Computed values

Q: What does LDA give for GaAl2As3 in P3m1 (+0.8% biaxial strain in the (11-20) plane)?
A: The volume is 22.6 Å3/atom.

Q: What does r2SCAN+D4 give for the (100) face of LaAgOSe in P4/nmm, #129 (slab thickness = 8.2 Å)?
A: The surface energy γ is 1.01 J/m2.

Task: estimate the r2SCAN result for monoclinic SrAl2O4.
Answer: constant-volume specific heat (Cv, 298 K) 0.591 kJ/(kg K)

Task: estimate the r2SCAN+U result for Al2GeV2O10 in Cmcm, #63.
Answer: bulk modulus K 120 GPa

Q: What does PBEsol give for LaSO in I4/mmm?
A: The lowest optical phonon frequency at Γ (imaginary shown as negative) is 82.54 cm⁻¹, the mean phonon thermal conductivity κ_ph at a temperature of 300 K is 9.308 W/m·K, the κ_L perpendicular to c at 300 K is 12.03 W/m·K, the c-axis phonon thermal conductivity κ_ph at T = 300 K is 3.874 W/m·K and the direction-averaged lattice contribution to the thermal conductivity at 300 K with every element isotopically pure is 9.344 W/m·K.

Q: What does r2SCAN give for CuRh5S8 in F-43m, #216?
A: The mean Bader charge on copper atoms is 0.60 e, the mean Bader charge on rhodium atoms is 0.58 e and the mean Bader charge on sulfur atoms is -0.44 e.

Task: estimate the r2SCAN+rVV10 result for the (-111) face of C13H10CdFNO5 in P-1, #2 (terminated by O (out of C2O2) over CHO (out of C2H5O2F), CH4OF (out of C2H5O2F), C2O (out of C2O2) and 2 C).
Answer: surface energy γ 0.29 J/m2

Task: estimate the r2SCAN+rVV10 result for a potassium niobate (010)/magnesium germanide (110) junction, lattice match 2.
Answer: work of separation 1.35 J/m2, shortest distance across the interface 1.94 Å and interfacial dipole shift 0.146 eV